Task: estimate the DFT-r2SCAN result for perovskite CuNdO$_{3}$ (space group Pnma).
Answer: formation energy -2.22 eV atom⁻¹

Experimentally, KHSe (R-3m) has a formation enthalpy of -35.9 kcal/mol (298 K).
Task: estimate the r2SCAN+rVV10 result for KHSe (space group P4mm).
Answer: formation energy -0.77 eV atom⁻¹

Task: estimate the DFT-HSE06 result for Li4NF (space group I41/a).
Answer: formation energy -1.25 eV atom⁻¹

Task: estimate the DFT-r2SCAN result for orthorhombic Ga$_{5}$Ru$_{6}$Pa$_{3}$ (space group Immm).
Answer: formation energy -0.38 eV atom⁻¹

Task: estimate the DFT-r2SCAN result for TaMoS4 (space group P-6m2).
Answer: formation energy -1.07 eV atom⁻¹

Task: estimate the DFT-r2SCAN result for rhombohedral PdCu$_{3}$KO$_{6}$ (space group R$\bar{3}$m).
Answer: formation energy -0.82 eV atom⁻¹

Task: estimate the r2SCAN+rVV10 result for cubic Pt$_{3}$NaO$_{4}$ (space group Pm$\bar{3}$n).
Answer: formation energy -0.94 eV atom⁻¹

In experiments on Fe3O4 (magnetite, α, Fd-3m), the formation enthalpy is -1118.4 kJ/mol (298 K).
Task: estimate the DFT-r2SCAN result for orthorhombic Fe$_{3}$O$_{4}$ (space group Imma).
Answer: formation energy -1.64 eV atom⁻¹

Task: estimate the DFT-r2SCAN result for monoclinic La$_{3}$B$_{2}$N$_{3}$ (space group P2/m).
Answer: formation energy -1.29 eV atom⁻¹

Q: What does DFT-r2SCAN give for rhombohedral Be$_{7}$CuOs$_{2}$Si$_{2}$ (space group R3m)?
A: The formation energy is -0.24 eV atom⁻¹.

Task: estimate the r2SCANh result for tetragonal SrSiP$_{2}$ (space group I$\bar{4}$2d).
Answer: formation energy -0.84 eV atom⁻¹

Task: estimate the DFT-r2SCAN result for trigonal Sn$_{2}$Sr (space group P$\bar{3}$m1).
Answer: formation energy -0.59 eV atom⁻¹